formula & space group & case & functional & remark & result \\
\hline
Rb$_{2}$Dy$_{4}$Cu$_{4}$S$_{9}$ & C2/m, No. 12 & - & r2SCAN meta-GGA & - & formation energy -1.66 eV/atom \\
ErRh2Si2 & I4/mmm & - & r2SCAN meta-GGA & - & interband ε$_{2}$ at 0.5 eV 42; interband ε$_{2}$ at 0.75 eV 37; interband ε$_{2}$ at 1 eV 37; interband ε$_{2}$ at 1.25 eV 25; interband ε$_{2}$ at 1.5 eV 21; interband ε$_{2}$ at 2 eV 17 \\
diamond-cubic Ge & Fd-3m & Co on Ge's site & r²SCAN with HSE06 band edges & further charges may be stable & FWHM at 300 K of the luminescence from electron capture by a centre of charge 0 0.21 eV \\
Na$_{4}$Cd$_{4}$P$_{2}$BiSb & Pm, No. 6 & - & DFT (PBEsol) & - & polycrystalline transverse sound velocity 1.838 km/s; Θ$_{D}$ (elastic) 210.2 K \\